Computed values

At the r2SCAN level, tetragonal ZnRhLaGe<sub>2</sub> in No. 119 shows an Im ε<sub>inter</sub> at ħω = 3 eV of 9.8 and an Im ε<sub>inter</sub> at ħω = 5 eV of 12.

According to r2SCAN, Zr2TaRh3 in Immm has a spectral position of the reflectivity minimum of 410 nm and a dip reflectance of 47 %.

At the r2SCAN level, Mn2FeAs in F-43m shows a ρ of 7.75 g cm⁻³.

At the r2SCAN level, orthorhombic Ag<sub>2</sub>SrSiS<sub>4</sub> in No. 23 shows a ρ of 4.337 g cm⁻³, a mean NN distance of 2.353 Å, an a of 6.747 Å, a lattice parameter b of 6.839 Å, a lattice constant c of 7.628 Å and an average of the 8 shortest interatomic distances from the Sr site of 3.211 Å. Experiment gives Ag2SrSiS4 (tetragonal, I-42m) a density of 4.379 g/cm³ (X-ray density).